Simulation summary

- Sr4BiBr5 (C2/m), neutral H interstitial, 30-atom cell, from the pure elements: MACE-MPA-0 (machine-learned potential) energy of formation 0.3 eV
- ZrBr2 (R-3), (10-11) surface, 14.5 Å film: HSEsol+SOC computed minimum direct band gap 0.716 eV
- technetium(II) bromide (C2/m): r²SCAN+rVV10 Tc–Tc nearest-neighbor distance 2.11 Å, shortest Tc–Br bond length 2.53 Å
- NbCuS₃ (Pnma), Nb-on-Cu antisite (NbCu), at the allowed chemical potentials that minimize its formation energy: r²SCAN with HSE06 band edges (remark: further charges may be stable) defect formation enthalpy with the Fermi energy at midgap 1.20 eV
- CuAsO₄ (C2/m): r²SCAN+rVV10 average phonon frequency of the Cu atoms 283 cm-1, average phonon frequency of the As atoms 291 cm-1, average phonon frequency of the O atoms 511 cm-1
- CoSc2IrO8 (Cmmm): r²SCAN+U first moment of the normalized phonon density of states 363 cm-1, Debye temperature θD from the average phonon frequency 696 K, largest phonon band gap 0 cm-1, E_ZPE 67.4 meV/atom, cV(298 K) 0.487 kJ/(kg K)
- PtRu₂Hf₃ (P4/mmm), at the lattice parameters of Hf₃Ru₂Ni: r2SCAN density of states within about 0.2 eV of the Fermi energy 0.613 states/eV per atom
- LaTeI (Pmmn): r²SCAN+rVV10 intralayer electron effective mass 1.3 m₀, n-type DOS effective mass 3.5 m₀, CB effective density of states at 300 K 1.6e+20 per cm³, gap to the next-higher conduction band 0.00 eV, effective hole mass 0.53 m₀, hole eff. mass (in-plane) 0.36 m₀
- In₃TiSc₂ (Cmmm): r2SCAN Ti–Ti nearest-neighbor distance 3.01 Å, shortest Ti–In bond length 3.02 Å, shortest Sc–In bond length 3.07 Å, Sc–Sc nearest-neighbor distance 3.10 Å
- RhCaSi₂ (Pnma): r2SCAN Drude plasma frequency 3.30 eV, RMS Fermi velocity 4.01 ×10⁵ m/s, figure of merit ρ0λ 19.6 ×10⁻¹⁶ Ω m², lowest free-carrier plasma energy 2.25 eV, maximum plasma frequency 4.45 eV, resistivity–mean free path product along the best axis 11.9 ×10⁻¹⁶ Ω m²
- CuAgF₃ (P4/mmm): r²SCAN+U E_hull 55 meV/atom, ρ 6.05 g/cc
- PdPuP (P6₃/mmc): r2SCAN atomic volume 20 A^3/atom
- ZrCuSiAs-type MnLaAsO: r2SCAN E_hull 0.0 meV/atom, E_coh 5.42 eV per atom, ρ 6.15 g/cc
- In3Al2PSb4 (R3m), +3% biaxial strain in the (0001) plane, other dimensions held: PET-OMat-S (machine-learned potential) wavenumber of the lowest-lying optical phonon at the Brillouin zone centre (negative if imaginary) 26.32 cm-1
- A15 AuNb₃(110) surface, terminated by a half layer of Au, with Nb beneath: r2SCAN E_vac − EF 4.3 eV
- hafnium trisulphide (P2₁/m), Hf-site Bi (BiHf), 1 of 8 replaced: rVV10 net spin magnetic moment per cell 0.996 μ_B, largest local spin magnetic moment μ_spin 0.111 μ_B